Calculated properties

We ran PBE on cubic Cs₃YF₆ in Fm-3m and found that its unit cell volume is 1021 Å³ and its number of formula units Z is 4.
We ran MACE-MPA-0 (machine-learned potential) on rhombohedral TaNiCoCu₃ in R3m and found that its cell volume (hexagonal axes, 18 atoms) is 222.9 Å³.
When tetragonal Mg₂GeTiO₆ in P4/mmm is calculated with rigid-ion Morse (force field), the cell volume is 105.9 Å³ and the number of atoms in the cell is 10.
We ran r2SCAN on monoclinic Ba₂SrCaSe₂S₂ in P2/m and found that its cell volume is 246.3 Å³ and its number of formula units Z is 1.
We ran r2SCAN on hexagonal rhodium monoboride in P6₃/mmc and found that its unit cell volume (Z = 2) is 40.40 Å³.
We ran r2SCAN+rVV10 on monoclinic C₂₂H₄₂Cl₄N₄Pd in C2/m and found that its unit cell volume is 1336 Å³ and its number of formula units Z is 2.
We ran PET-MAD-S 1.6 (machine-learned potential) on rhombohedral InGaO₃ in R3c and found that its unit-cell volume (hexagonal axes) is 329.5 Å³ and its number of atoms in the cell is 30.
We ran LDA on CuPt-ordered In₂AsSb and found that its unit cell volume (hexagonal axes, 12 atoms) is 364.4 Å³.
When Ti5TaC4 in C2/m is calculated with r2SCAN, the cell volume (20 atoms) is 245.2 Å³.
When rhombohedral BaMgAuAg in R3m is calculated with LDA, the volume of the conventional unit cell (hexagonal axes, Z = 3) is 308.8 Å³.
We ran r2SCAN on tetragonal SrCa₂NSb in P4/mmm and found that its volume of the unit cell is 122.7 Å³ and its number of atoms in the cell is 5.
We ran r2SCAN+rVV10 on rhombohedral KLa₂FeO₆ in R-3 and found that its unit cell volume (hexagonal axes, Z = 3) is 415.2 Å³.
We ran r2SCAN+rVV10 on Ni2SeS in Pmma and found that its unit cell volume (80 atoms) is 1190 Å³.
When tetragonal URh₂Pb₂ in I4/mmm is calculated with HSE06, the cell volume V (10 atoms) is 227.8 Å³ and the volume per atom is 22.78 Å³.
We ran SCAN+rVV10 on rhombohedral HfGe₄SiN₈ in R3m and found that its unit cell volume (hexagonal axes) is 428.7 Å³ and its number of atoms in the cell is 42.
We ran r2SCAN on orthorhombic Ge₃Si₅ in Amm2 and found that its unit cell volume is 336.1 Å³ and its number of formula units Z is 2.
We ran r2SCAN on orthorhombic BaSrSn₂S₆ in Imm2 and found that its unit cell volume is 498.5 Å³ and its number of formula units Z is 2.
We ran PBE+D4 on antifluorite Li2S in Fm-3m and found that its unit cell volume (Z = 4) is 179.2 Å³ and its volume per atom is 14.93 Å³.
When TiNiCuAl in P-3m1 is calculated with HSE06, the volume of the conventional unit cell (8 atoms) is 108.1 Å³.
We ran PBEsol on cubic KBaHgSb in F-43m and found that its volume of the unit cell is 545.8 Å³ and its number of formula units Z is 4.
When Cu6InSn in P-6m2 is calculated with LDA, the unit cell volume (8 atoms) is 106.5 Å³.
When AgZnVO4 in Pc is calculated with PBEsol, the conventional cell volume is 209.6 Å³ and the number of atoms in the cell is 14.
When CaFeIrGe2 in I-4m2 is calculated with SevenNet-l3i5 (machine-learned potential), the cell volume is 176.5 Å³ and the number of formula units Z is 2.
We ran TM on tetragonal ZrPtGe₂ in P4/nmm and found that its cell volume V is 135.2 Å³ and its number of atoms in the cell is 8.
When In2CrO6 in I-42m is calculated with r2SCAN, the conventional cell volume is 222.0 Å³ and the number of formula units Z is 2.
When NaCuS in Pnma is calculated with r2SCAN+rVV10, the volume of the unit cell is 187.6 Å³ and the number of formula units Z is 4.
We ran PBEsol on tetragonal barium iron niobate in I4/mmm and found that its volume of the unit cell is 264.0 Å³ and its number of atoms in the cell is 20.
When cubic W₃Fe₂₀C₆ in Fm-3m is calculated with PBE, the volume of the unit cell is 1157 Å³ and the number of atoms in the cell is 116.
When rhombohedral Ir₃Pd in R-3m is calculated with LDA, the cell volume V (hexagonal axes) is 166.8 Å³, the number of formula units Z is 3 and the volume per atom is 13.90 Å³.
We ran LAK on Ba5(BO3)3F in Pnma and found that its volume of the unit cell is 1194 Å³ and its number of formula units Z is 4.
We ran MACE-MPA-0+D3(BJ) (machine-learned potential) on trigonal Ac₂Se₂Te in P-3m1 and found that its cell volume V (Z = 1) is 168.0 Å³ and its volume per atom is 33.61 Å³.
We ran r2SCAN+D3(BJ) on trigonal Sn₃Pt₂S₁₀ in P-3m1 and found that its cell volume is 316.0 Å³ and its number of formula units Z is 1.